When Cu₄PdGe in C2/m is calculated with DFT-r2SCAN, the nearest neighbours (Cu–Ge) is 2.50 Å, the nearest neighbours (Cu–Cu) is 2.53 Å and the nearest neighbours (Pd–Ge) is 2.55 Å.
We ran r2SCAN+rVV10 on a chalcopyrite-type CuPN₂(101)/cubic CdSe(110) junction and found that its work of separation is 0.94 J/m², its shortest distance across is 2.17 Å and its interface dipole is -0.17 eV.
When AlGaCu₂Se₄ (001) in I4̄2m (terminated by a half layer of Cu, with 2 Se beneath, from the bulk band edges) is calculated with DFT-HSE06, the surface ionization energy is 5.2 eV.
When PbCuHo in P6₃/mmc is calculated with DFT-r2SCAN, the mean Bader charge (Ho) is 1.56 e, the mean Bader charge (Cu) is -0.43 e and the mean Bader charge (Pb) is -1.13 e.
When Na2CaPuCl8 in P2/m is calculated with r2SCAN+rVV10, the effective density of valence states at 300 K is 5.7e+20 per cm³, the distance to the next valence band of its spin is 0.09 eV and the distance to the valence top of the other spin is 0.02 eV.
We ran DFT-r2SCAN on Sr2LaScO5 in Ccce (no spin) and found that its calculated band gap is 4.0 eV.
We ran r2SCAN+rVV10 on Tl3La2PmS6 in C2/m and found that its nearest neighbours (Pm–S) is 2.83 Å, its nearest neighbours (La–S) is 2.89 Å and its nearest neighbours (Tl–S) is 3.23 Å.
We ran r2SCAN+rVV10 on Sb2S3 in C2/m and found that its electrons per atom (filled shells, Sb 5s) is 1.8, its band centre from the valence band top (filled shells, Sb 5s) is -8.31 eV, its electrons per atom (filled shells, Sb 5p) is 2.4, its electrons per atom (filled shells, S 3p) is 4.6 and its band centre from the valence band top (filled shells, S 3p) is -2.71 eV.
We ran DFT-PBEsol on ZnO in R3m and found that its lowest optical phonon at the zone centre (negative if imaginary) is 56.08 cm⁻¹.
We ran r2SCAN+rVV10 on L10 TiGa in P4/mmm and found that its net magnetic moment is 0.0 μB/atom.
When ZnZrF6 in R-3 is calculated with DFT-r2SCAN, the quadrupole coupling size (Zr) is 2.53 MHz, the highest NQR line (Zr) is 0.758 MHz, the field gradient Vzz (F) is 7.03 ×10²¹ V/m² and the field gradient's asymmetry (F) is 0.13.
We ran DFT-r2SCAN on NdLaLiSbO₆ in P1̄ and found that its depth of the self-trapped hole's level is 1.87 eV and its hole self-trapping energy is 0.61 eV.
When CoBa₂F₆ in Cmce (at 300 K) is calculated with r2SCAN+U, the lattice thermal conductivity (a) is 2.5 W/(m K), the lattice thermal conductivity (b) is 2.6 W/(m K) and the lattice thermal conductivity (c) is 2.5 W/(m K).
When In₅Al₃Ni₄ in P4̄3m is calculated with DFT-r2SCAN, the density is 6.907 g/cm³, the mean distance to the nearest neighbour is 2.569 Å, the lattice constant a is 5.981 Å, the mean distance from In to its 4 nearest neighbours is 2.603 Å and the mean distance from Al to its 4 nearest neighbours is 2.569 Å.
When Ga₂Zn₉Mg₃ in Immm is calculated with DFT-r2SCAN, the width of hyperbolic range is 0.00 eV and the mean interband ε2 from 800 to 2500 nm is 77.
We ran r2SCAN+rVV10 on Fr3Sn2Br9 in P-3m1 and found that its interband ε2 (0.5 eV) is 13, its interband ε2 (0.75 eV) is 9.7, its interband ε2 (1 eV) is 2.5, its interband ε2 (1.25 eV) is 1.4, its interband ε2 (1.5 eV) is 1.2 and its interband ε2 (2 eV) is 0.39.
When Nb₇B₄C₄ (001) in Immm (NbC-terminated, with NbC and Nb beneath) is calculated with DFT-r2SCAN, the surface energy is 1.5 J/m2.
When electrons in NaBrO₂·3H₂O in P1̄ is calculated with HSE06 with spin–orbit coupling, the highest power factor over relaxation time (300 K) is 13 ×10¹⁰ W/(m K² s), the highest power factor over relaxation time (600 K) is 28 ×10¹⁰ W/(m K² s) and the highest power factor over relaxation time (900 K) is 41 ×10¹⁰ W/(m K² s).
When BiHgO3 in R-3c is calculated with r2SCAN+rVV10, the shear modulus is 48 GPa and the Young's modulus is 129 GPa.
When the V_O⁰ defect in TiAs₂O₅ in P2₁ (O-rich) is calculated with DFT-HSE06, the formation energy is 2.9 eV.
We ran PET-OMat-S (machine-learned potential) on CoPS in Pca2₁ and found that its lowest optical phonon at the zone centre (negative if imaginary) is 175.1 cm⁻¹.
When Al₂MgTe₄ in I4̄2m is calculated with DFT-HSE06, the calculated least direct gap is 2.29 eV, the calculated band gap with spin-orbit coupling is 2.02 eV and the calculated least direct gap with spin-orbit coupling is 2.02 eV.
When GaAu₂Mg in P6₃/mmc is calculated with DFT-r2SCAN, the highest phonon energy is 28 meV.
When SrBaGe₂ in Pmc2₁ is calculated with DFT-r2SCAN, the reflectance (450 nm) is 45 %, the reflectance (550 nm) is 41 %, the reflectance (633 nm) is 42 % and the reflectance (650 nm) is 41 %.